rVV10 gives ZnS [No. 63] a cell volume (8 atoms) of 153.8 Å³.
PET-OMat-S (machine-learned potential) gives delafossite AgInO2 [R-3m] a cell volume V (hexagonal axes, Z = 3) of 184.6 Å³ and a volume per atom of 15.38 Å³.
PET-OMAD-S (machine-learned potential) gives CaMgScAg3 [I4/mmm] a volume of the unit cell (24 atoms) of 490.9 Å³ and a volume per atom of 20.45 Å³.
HSEsol gives Cr$_2$Mn$_3$Al [No. 123] a unit cell volume (6 atoms) of 64.80 Å³.
PBEsol gives Pt$_5$CuAl$_4$ [No. 123] a conventional cell volume of 140.7 Å³ and a number of atoms in the cell of 10.
PBE0 predicts that MgBe2(PO4)2 [P-3] has a cell volume (Z = 1) of 129.2 Å³.
r²SCAN+rVV10 predicts that TaOF3 [P21] has a unit cell volume (Z = 2) of 129.4 Å³ and a volume per atom of 12.94 Å³.
PBE predicts that Gd$_6$InSn [No. 225] has a unit cell volume (Z = 4) of 933.4 Å³.
PBEsol gives FeCoPd$_4$Cu$_{10}$ [No. 12] a volume of the conventional unit cell (Z = 2) of 394.5 Å³.
rev-vdW-DF2 predicts that BSCl [No. 38] has a cell volume V of 130.9 Å³ and a number of formula units Z of 2.
r²SCAN+rVV10 predicts that AuSn$_2$SiAs$_3$ [No. 1] has a volume of the conventional unit cell of 1622 Å³, a number of formula units Z of 10 and a volume per atom of 23.17 Å³.
GFN1-xTB (tight binding) predicts that PbCSi$_6$ [No. 160] has a unit-cell volume (hexagonal axes, 24 atoms) of 495.7 Å³ and a volume per atom of 20.66 Å³.
r2SCAN predicts that Ag$_3$CmF$_7$ [No. 8] has a volume of the conventional unit cell of 348.0 Å³ and a number of atoms in the cell of 22.
PBEsol gives YbF$_3$ [No. 62] a volume of the conventional unit cell of 189.7 Å³ and a number of atoms in the cell of 16.
PBE predicts that Ni2PBr [P-4m2] has a unit cell volume of 70.91 Å³, a number of atoms in the cell of 4 and a volume per atom of 17.73 Å³.
optPBE-vdW predicts that CaSrF$_2$ [No. 12] has a unit cell volume of 183.0 Å³, a number of formula units Z of 2 and a volume per atom of 22.88 Å³.